Calculated properties

HSE06+D3 predicts that triclinic C₁₀H₁₀O₄Te₂ in P-1 (at 1.5 GPa) has a distance from tellurium to the furthest atom in its first coordination sphere of 2.136 Å and a change in cell volume of -9.458 %.
HSE06 predicts that orthorhombic Al₅Sb₃Te₃ in Pmm2 has a distance from tellurium to the furthest atom in its first coordination sphere of 2.693 Å.